Simulation summary

Task: estimate the r2SCAN meta-GGA result for FrTl(SO₄)₂ in R3̄.
Answer: per-atom electron population of the occupied Tl(6s) states 0.7, normalized first moment of the occupied Tl 6s projected density of states about the VBM -6.43 eV, per-atom electron population of the occupied Tl(6p) states 0.7, normalized first moment of the occupied Tl 6p projected density of states about the VBM -5.39 eV, per-atom electron population of the occupied S(3p) states 1.2 and normalized first moment of the occupied S 3p projected density of states about the VBM -5.75 eV